Simulation summary

Formula	Space group	Method	Result
trigonal calcium indium plutonium bromide CaInPuBr$_6$	P$\bar{3}$1c	r²SCAN+U	magnitude of the In quadrupole coupling constant 3.70 MHz; frequency of the uppermost In NQR line 0.579 MHz; principal EFG component V$_{zz}$ at the Br site -9.44 ×10²¹ V/m²; η$_Q$(Br) 0.62; magnitude of the Br quadrupole coupling constant 70.4 MHz; frequency of the uppermost Br NQR line 37.4 MHz
trigonal Zn-Ga-Al compound Zn$_4$Ga$_2$Al$_3$	P3m1	DFT (r2SCAN)	reflectivity for light of wavelength 450 nm 93 %; reflectivity for light of wavelength 550 nm 93 %; reflectivity for light of wavelength 633 nm 93 %; reflectivity for light of wavelength 650 nm 93 %
NaAlBiH	P63mc	vdW-DF-cx	formation enthalpy -0.2 eV atom⁻¹
hexagonal Cr$_4$InGeC$_2$	P$\bar{6}$m2	DFT (r2SCAN)	mean net atomic charge of Cr from Bader analysis 1.07 e; mean net atomic charge of In from Bader analysis -0.41 e; mean net atomic charge of Ge from Bader analysis -0.65 e; mean net atomic charge of C from Bader analysis -1.61 e